We ran HSE06 hybrid DFT on Ag₃F₂ in I4/mmm and found that its unit cell volume is 358.8 Å³ and its number of formula units Z is 4. We ran r2SCAN meta-GGA on Lu2Ge2O7 in P41212 and found that its unit cell volume (Z = 4) is 558.8 Å³. When SrMg₂N₂ in P3̄m1 is calculated with PET-OMAD-S (machine-learned potential), the unit cell volume (Z = 1) is 71.22 Å³ and the volume per atom is 14.24 Å³. When Mg₂PbSnSe₄ in P2/m is calculated with HSE06 hybrid DFT, the unit cell volume is 195.3 Å³, the number of atoms in the cell is 8 and the volume per atom is 24.41 Å³. We ran MACE-MPA-0 (machine-learned potential) on LiAlTi₂O₆ in Pmm2 (remark: doubtful: it relaxed to a cell whose proportions differ from the given one's by over 8%) and found that its unit cell volume (10 atoms) is 139.8 Å³. When Cs₂SnCl₂At₂ in I4/mmm is calculated with HSE06 hybrid DFT, the unit cell volume is 631.5 Å³ and the number of formula units Z is 2. We ran HSE06+D3 on C₆H₄BClF₃AsO₂ in C2/c and found that its unit cell volume is 2033 Å³, its number of formula units Z is 8 and its volume per atom is 14.12 Å³. We ran LAK on YNiC₂ in Amm2 and found that its unit cell volume (Z = 2) is 99.95 Å³. When Mn₂VO₅ in C2/c is calculated with r²SCAN+U, the unit cell volume is 393.9 Å³ and the number of formula units Z is 4. When Rh₂Si₂Se in Pnma is calculated with r²SCAN+rVV10, the unit cell volume (Z = 4) is 313.8 Å³. We ran DFT (PBE) on silver aluminum ditelluride (AgAlTe₂) in R3̄m and found that its unit cell volume (hexagonal axes, 12 atoms) is 300.6 Å³. We ran MS-PBEl on Sr₂AgAu₃Al₆ in P6̄m2 and found that its unit cell volume (12 atoms) is 241.8 Å³ and its volume per atom is 20.15 Å³. When Sc2GeTe4 in R-3m is calculated with r²SCAN+rVV10, the unit cell volume (hexagonal axes) is 611.1 Å³, the number of atoms in the cell is 21 and the volume per atom is 29.10 Å³. We ran r2SCAN meta-GGA on Sr₃Zn₂Ga in C2/c and found that its unit cell volume (24 atoms) is 747.4 Å³. We ran BKS (force field) on alpha-quartz silicon(IV) oxide in P3₁21 and found that its unit cell volume (Z = 3) is 114.5 Å³. When fluorite cadmium difluoride in Fm3̄m is calculated with optB86b-vdW, the unit cell volume (Z = 4) is 159.0 Å³ and the volume per atom is 13.25 Å³.